formula	symmetry	theory	remark	result
RuSbAs	P2_1/c, no. 14	r2SCAN	-	volume of the conventional unit cell 229.3 Å³; number of atoms in the cell 12; volume per atom 19.11 Å³
Mn2Au	I4/mmm, no. 139	PBEsol	not the ground state	volume of the conventional unit cell 86.76 Å³; number of atoms in the cell 6
Cs6ScS4	P6_3mc, no. 186	r2SCAN+rVV10	-	volume of the conventional unit cell (Z = 2) 861.5 Å³
CsAgBr2	R-3m, no. 166	LDA	-	volume of the conventional unit cell (hexagonal axes) 355.9 Å³; number of atoms in the cell 12